{"formula": "orthorhombic Rh3Ga", "sg": "Imm2, No. 44", "xc": "r²SCAN", "volume of the unit cell (8 atoms) [Å³]": 110.1}
{"formula": "CsRbLi4AsP", "sg": "Pmm2", "xc": "PBEsol+D3(BJ)", "volume of the unit cell [Å³]": 183.7, "number of atoms in the cell": 8}
{"formula": "rock-salt SrTe", "xc": "LDA", "volume of the unit cell (Z = 4) [Å³]": 280.3}
{"formula": "NbRuNiAl", "sg": "I-4m2", "xc": "SevenNet-l3i5 (machine-learned potential)", "volume of the unit cell (Z = 2) [Å³]": 114.5}
{"formula": "tetragonal VWN2", "sg": "P4/mmm, No. 123", "xc": "PBE", "volume of the unit cell (Z = 1) [Å³]": 38.69, "volume per atom [Å³]": 9.672}
{"formula": "Co4Ni8Ga", "sg": "C2/m", "xc": "r²SCAN", "volume of the unit cell (26 atoms) [Å³]": 280.0}
{"formula": "rhombohedral Ca2SeTe", "sg": "R-3m, No. 166", "xc": "MACE-MPA-0 (machine-learned potential)", "volume of the unit cell (hexagonal axes) [Å³]": 355.1, "number of formula units Z": 3}
{"formula": "monoclinic Ru2PtIrSi4", "sg": "Pm, No. 6", "xc": "PBE", "volume of the unit cell [Å³]": 112.5, "number of atoms in the cell": 8}